Computed values

According to r2SCAN, CaMg<sub>6</sub>Zn<sub>6</sub> in No. 71 has a K<sub>0</sub> of 55 GPa.